Calculated properties

potassium magnesium arsenide (KMgAs) in No. 129 was studied in DFT (PBE) (remark: doubtful), where its directional harmonic mean hole mass ⟨1/mh*⟩⁻¹ equals 0.657 m₀. NaNCO in No. 160 ((0001) biaxial strain, ε = +1.5%) was studied in r2SCAN meta-GGA, where its directional harmonic mean hole mass ⟨1/mh*⟩⁻¹ equals 2.394 m₀, its strain energy per atom equals 0.618 meV atom⁻¹ and its mean biaxial stress (tension positive) equals 0.654 GPa. Within WC, ordered CdS₀.₅Se₀.₅ in No. 115 (ε_[001] = -1%, uniaxial) is found to have a directional harmonic mean hole mass ⟨1/mh*⟩⁻¹ of 0.190 m₀. α-quartz-type beryllium difluoride was studied in DFT (PBEsol) (remark: doubtful), where its directional harmonic mean hole mass ⟨1/mh*⟩⁻¹ equals 6.060 m₀ and its Poisson's ratio (Voigt–Reuss–Hill average) equals 0.077. As measured, BeF2 (amorphous) has a Poisson's ratio of 0.147 (298 K).